{"compound": "RuV₃", "space_group": "Immm", "method": "DFT-PBEsol", "cell volume V (Z = 2) [Å³]": 103.3}